First-principles data

PbTe (space group P6_3/mmc, #194) was studied in r2SCAN+rVV10, where its conduction-band effective mass parallel to the ab plane equals 0.30 mₑ and its electron m* (∥ c) equals 0.12 mₑ. In experiments on PbTe (halite, Fm-3m), the electron mass is 0.21 m_e (density-of-states).
Within r2SCAN+U, FeNiCsF6 (space group Imma, #74) is found to have an electron effective mass along b of 4.1 mₑ and an electron m* (∥ c) of 48 mₑ.
Within r²SCAN, Dy2TbNa3O6 (space group C2/m, #12) is found to have an electron effective mass along b of 0.42 mₑ, an electron effective mass along the a axis of 0.42 mₑ and an effective mass of electrons along the ab-plane normal of 0.47 mₑ.
Ca2YNbO6 (space group Pc) was studied in r²SCAN, where its electron effective mass at 15° from the normal to the ab plane equals 2.4 mₑ, its electron effective mass along b equals 4.3 mₑ and its electron m* at 15° relative to the a axis equals 5.5 mₑ.
LiCs2Cl3 (space group Cmcm, #63) was studied in r2SCAN+rVV10, where its electron m* (∥ c) equals 0.43 mₑ, its electron effective mass along the a axis equals 0.45 mₑ and its electron effective mass along b equals 0.64 mₑ.
T1-phase NbNaO3 was studied in r²SCAN, where its electron m* (∥ c) equals 0.34 mₑ, its electron effective mass along b equals 0.35 mₑ and its electron effective mass along the a axis equals 6.0 mₑ.
Within r²SCAN, K2PuB2O6 (space group R-3m, #166) is found to have a conduction-band effective mass parallel to the ab plane of 3.8 mₑ and an electron m* (∥ c) of 13 mₑ.
Pr2H4S (space group R-3m, #166) was studied in r²SCAN, where its conduction-band effective mass parallel to the ab plane equals 0.56 mₑ and its electron m* (∥ c) equals 0.47 mₑ.
Within r2SCAN+U, CrFeMg14O16 (space group Pmmm, #47) is found to have an electron effective mass along the a axis of 1.2 mₑ, an electron effective mass along b of 39 mₑ and an electron m* (∥ c) of 39 mₑ.
SrAgAlF6 (space group P-31c) was studied in r²SCAN, where its conduction-band effective mass parallel to the ab plane equals 0.61 mₑ and its electron m* (∥ c) equals 0.66 mₑ.
ZnAgLaAs2 (space group P3m1, #156) was studied in r²SCAN, where its conduction-band effective mass parallel to the ab plane equals 0.37 mₑ and its electron m* (∥ c) equals 0.28 mₑ.
Within r2SCAN+rVV10, C12H16F6N2O4V2 (space group P-1, #2) is found to have an electron effective mass along the a axis of 13 mₑ and an electron effective mass along a direction 8° from [001] of 36 mₑ.
Within r²SCAN, AlInCu2S4 (space group I-4, #82) is found to have a conduction-band effective mass parallel to the ab plane of 0.21 mₑ and an electron m* (∥ c) of 0.23 mₑ.
C11H13N5O6 (space group P-1, #2) was studied in r2SCAN+rVV10, where its electron m* at 5° relative to the a axis equals 3.8 mₑ, its m_e* at 5° from the (010) plane normal equals 9.6 mₑ and its electron effective mass at 3° from the normal to the ab plane equals 48 mₑ.
Within r²SCAN, NaLi5Cl6 (space group C2/m) is found to have an electron effective mass along a direction 4° from [001] of 0.48 mₑ and a m_e* perpendicular to that axis of 0.47 mₑ.
Within r2SCAN+rVV10, C9H20N2O4 (space group P2_1, #4) is found to have an electron m* (∥ c) of 1.8 mₑ, an electron effective mass along b of 4.4 mₑ and a m_e* (⊥ bc) of 36 mₑ.